{"compound": "Pr2ZnSb4", "space_group": "#115", "method": "r²SCAN", "avg. imaginary dielectric constant from band-to-band transitions (800–2500 nm)": 14.3, "volume-normalized absorption cross-section of a small spherical particle in water, averaged over λ = 700–1350 nm [μm² per μm³]": 7.7, "volume-normalized absorption cross-section of a small spherical particle in water, averaged over λ = 400–700 nm [μm² per μm³]": 13.2}